Simulation summary

* LaAsTe(101)/SiS$_2$(010): r2SCAN+rVV10 with HSE06 band edges valence band offset (LaAsTe relative to SiS$_2$) 3.01 eV, conduction band offset (LaAsTe relative to SiS$_2$) -0.410 eV
* Y$_3$IrAl$_3$SnGe (P$\bar{6}$): DFT-r2SCAN orbital-resolved DOS at E$_F$ for Ge 4p (eV⁻¹ per Ge atom) 0.067